DFT results

r²SCAN+rVV10 predicts that In4SiS4 (Cc) has an electron effective mass m<sub>n</sub>* (density of states) of 1.5 m₀, an effective DOS N<sub>c</sub> (T = 300 K) of 4.6e+19 per cm³, an energy offset of the second conduction band from the first of 0.38 eV, an effective mass of holes of 0.70 m₀, a density-of-states mass m<sub>d</sub>* for holes of 1.8 m₀ and an effective density of states at the valence band edge at 300 K of 5.8e+19 per cm³.
r²SCAN predicts that Zr<sub>3</sub>Zn<sub>2</sub>In (No. 123) has a Zr 4d partial density of states at the Fermi level per eV per Zr atom of 1.18, a Zn 3d partial density of states at the Fermi level per eV per Zn atom of 0.016, an In 5s partial density of states at the Fermi level per eV per In atom of 0.010 and an In 5p partial density of states at the Fermi level per eV per In atom of 0.22.